When CsReI2Cl2 (C2/c) is calculated with r2SCAN meta-GGA, the conventional cell volume (24 atoms) is 922.3 Å³.
When In2SnTe (indium tin telluride) (I-42d) is calculated with r²SCAN+rVV10, the conventional cell volume (Z = 4) is 575.8 Å³.
When cubic perovskite potassium bismuthate is calculated with PW91, the conventional cell volume is 77.94 Å³ and the number of atoms in the cell is 5.
We ran DFT (PBE) on In5AlSbPAs4 (Pm) and found that its conventional cell volume is 348.2 Å³ and its number of atoms in the cell is 12.
When rubidium hexafluorohafnate (P-3m1) is calculated with r²SCAN+rVV10, the conventional cell volume is 148.7 Å³ and the number of formula units Z is 1.
When Nb2Ag intermetallic (P4/nmm) is calculated with DFT (PBEsol), the conventional cell volume (Z = 2) is 103.9 Å³ and the volume per atom is 17.31 Å³.
When Ti2SnO6 (C222) is calculated with DFT (PBE), the conventional cell volume (Z = 2) is 386.0 Å³ and the volume per atom is 21.44 Å³.
We ran r²SCAN+rVV10 on MgBi2 intermetallic (Cmcm) and found that its conventional cell volume (Z = 4) is 335.3 Å³.
When CoPd3Cu2 intermetallic (P4/mmm) is calculated with r2SCAN meta-GGA, the conventional cell volume is 79.62 Å³ and the number of formula units Z is 1.
We ran rSCAN on Na2TeBr6 (Fm-3m) and found that its conventional cell volume is 1200 Å³, its number of formula units Z is 4 and its volume per atom is 33.34 Å³.
We ran B3LYP on CuV2S4 (copper vanadium sulfide) (Fd-3m) and found that its conventional cell volume (Z = 8) is 1024 Å³.
When Pd7Al2Ga2 intermetallic (P-6m2) is calculated with DFT (PBE), the conventional cell volume is 174.5 Å³, the number of formula units Z is 1 and the volume per atom is 15.86 Å³.